DFT results

formula  symmetry  system  theory  remark  surface electron affinity (EA) from the HSE06 hybrid functional [eV]  surface ionisation energy (IE) of the most stable crystal face calculated with HSE06 [eV]
two-layer pseudowollastonite (CaSiO<sub>3</sub>)  -  (10-1) facet  HSE06, as a correction to r2SCAN  -  1.98  8.50
orthorhombic Dy<sub>2</sub>OS<sub>2</sub>  Pnma  (100) facet  HSE06, as a correction to r2SCAN  4f levels left out  2.70  5.84